Computed values

Crystal  Symmetry  Functional  Remark  Total magnetic moment [μB/formula unit]
AlNaGe  P4/nmm  DFT-PBEsol  -  0.00
Cr9Si2O15(CH3)2(BO3)  P-3  r2SCAN+U+rVV10  -  0.00
wurtzite manganese(II) oxide  -  HISS  not the ground state  5.0
V2NbTaLa2Sr2O12  Pc  r2SCAN+U  -  0.00
NiFe3YB  P6/mmm  DFT (r2SCAN)  -  0.00
Ru3NbY2  P4/mmm  DFT (r2SCAN)  -  0.00
VTi2Se6  C2/m  r2SCAN+D3(BJ)  other calculations of this phase find no net moment  1.35
AgInSe2  R-3m  r2SCAN+rVV10  -  0.00
Pd2V  Immm  DFT (r2SCAN)  -  0.00
Ag2LiGe  Fm-3m  DFT (r2SCAN)  -  0.00
titanium dioxide  P-31m  hybrid DFT (HSE06)  -  0.00
Rh2MnZr  P4/mmm  revTPSS  -  0.00
ilmenite-type cobalt titanate  -  PBEsol+U  other calculations of this phase find no net moment  3.01
V2ThLa2N6  I4/mmm  DFT (r2SCAN)  -  0.00
MgSnN2  I-42d  DFT (r2SCAN)  -  0.00
Sn3In2Si2  P1  DFT (r2SCAN)  the magnetic order is undecided  0.1